Computed values

DFT (r2SCAN) predicts that SrNi4Si6 (space group I-42m) has a volume-normalized absorption cross section of a small nanosphere in water (400–700 nm) of 11 μm²/μm³ and a volume-normalized absorption cross section of a small nanosphere in water (700–1350 nm) of 6.4 μm²/μm³.

DFT (r2SCAN) predicts that ScW (space group P4/nmm) has a volume-normalized absorption cross section of a small nanosphere in water (400–700 nm) of 14 μm²/μm³ and a volume-normalized absorption cross section of a small nanosphere in water (700–1350 nm) of 4.6 μm²/μm³.

DFT (r2SCAN) gives Ca₃AgIn₃Si₂ (space group P6̄2m) a volume-normalized absorption cross section of a small nanosphere in water (400–700 nm) of 14 μm²/μm³ and a volume-normalized absorption cross section of a small nanosphere in water (700–1350 nm) of 3.8 μm²/μm³.

DFT (r2SCAN) gives YZr₂As₃ (space group Immm) a volume-normalized absorption cross section of a small nanosphere in water (400–700 nm) of 13 μm²/μm³ and a volume-normalized absorption cross section of a small nanosphere in water (700–1350 nm) of 13 μm²/μm³.

DFT (r2SCAN) gives CmCu₂P₂ (space group P3̄m1) a volume-normalized absorption cross section of a small nanosphere in water (400–700 nm) of 16 μm²/μm³ and a volume-normalized absorption cross section of a small nanosphere in water (700–1350 nm) of 12 μm²/μm³.

DFT (r2SCAN) gives Ba₂RhPd (space group P2₁/m) a volume-normalized absorption cross section of a small nanosphere in water (400–700 nm) of 16 μm²/μm³ and a volume-normalized absorption cross section of a small nanosphere in water (700–1350 nm) of 4.4 μm²/μm³.

DFT (r2SCAN) gives SrCu₃Se₃ (space group R3̄) a volume-normalized absorption cross section of a small nanosphere in water (400–700 nm) of 2.9 μm²/μm³ and a volume-normalized absorption cross section of a small nanosphere in water (700–1350 nm) of 15 μm²/μm³.

DFT (r2SCAN) predicts that VW₄Mo₄ (space group Fmmm) has a volume-normalized absorption cross section of a small nanosphere in water (400–700 nm) of 10 μm²/μm³ and a volume-normalized absorption cross section of a small nanosphere in water (700–1350 nm) of 4.3 μm²/μm³.

DFT (r2SCAN) predicts that SnP (tin monophosphide) (space group P4/mmm) has a volume-normalized absorption cross section of a small nanosphere in water (400–700 nm) of 7.9 μm²/μm³ and a volume-normalized absorption cross section of a small nanosphere in water (700–1350 nm) of 2.8 μm²/μm³.

r2SCAN+rVV10 gives Hg4Br (space group C2/m) a volume-normalized absorption cross section of a small nanosphere in water (400–700 nm) of 13 μm²/μm³ and a volume-normalized absorption cross section of a small nanosphere in water (700–1350 nm) of 4.5 μm²/μm³.

DFT (r2SCAN) predicts that NbMoGaC (space group P-3m1) has a volume-normalized absorption cross section of a small nanosphere in water (400–700 nm) of 11 μm²/μm³ and a volume-normalized absorption cross section of a small nanosphere in water (700–1350 nm) of 5.2 μm²/μm³.

DFT (r2SCAN) gives BaMg2Sn2 (space group P4/nmm) a volume-normalized absorption cross section of a small nanosphere in water (400–700 nm) of 12 μm²/μm³ and a volume-normalized absorption cross section of a small nanosphere in water (700–1350 nm) of 5.1 μm²/μm³.